## TaW3 [Fm-3m], (211) surface
r2SCAN results
work function φ: 4.2 eV

## Ca2MgAu(110) slab [P4/mmm, tetragonal], 5.1 Å slab
HSE06 results
remark: doubtful
work function φ: 2.7 eV